Crystal & Space group & Case & Functional & Remark & Result & measured \\
\hline
C₁₂H₁₄Br₂CdN₂ & P2₁/c, #14 & - & HSE & - & calculated lowest direct bandgap 4.55 eV; calculated band gap including spin-orbit coupling 4.21 eV & - \\
CdO₄SnZn & Pmma, #51 & - & GGA-PBEsol & - & calculated band gap E_g 0.48 eV & - \\
AgNb₂ & Fmmm, #69 & - & PET-OMAD-S (machine-learned potential) & without LO-TO splitting & highest-frequency Γ mode without LO–TO splitting 202 1/cm & - \\
AsMg₂Pd₈ & P4/mmm, #123 & - & r²SCAN & - & reflectivity (450 nm) 56 %; reflectivity (550 nm) 60 %; reflectivity (633 nm) 62 %; reflectivity (650 nm) 62 % & - \\
CaF₆SrV & P3̄1c, #163 & - & r²SCAN+U & - & bulk elastic modulus 63 GPa & - \\
Ba2CaPd3O6 & Fmmm & holes & HSE06 with spin–orbit coupling & - & thermopower S with 1e+18 carriers/cm³ at 900 K 752 uV/K; thermopower S with 1e+19 carriers/cm³ at 900 K 553 uV/K; thermopower S with 1e+20 carriers/cm³ at 900 K 354 uV/K; thermopower S with 1e+21 carriers/cm³ at 900 K 148 uV/K & - \\
CaIn₂Pt₄Y & P6̄m2, #187 & - & PET-OMat-S (machine-learned potential) & - & lowest optical phonon frequency at Γ (imaginary shown as negative) 47.24 1/cm & - \\
cubic BN & - & - & r²SCAN & - & density ρ 3.50 g/cm³; decomposition energy (negative if stable) 59 meV atom⁻¹; cohesive energy per atom 6.81 eV per atom & density = 3.49 g/cm³ (zincblende, ceramic, sintered compact), cohesive energy = 6.7 eV per atom (zincblende) \\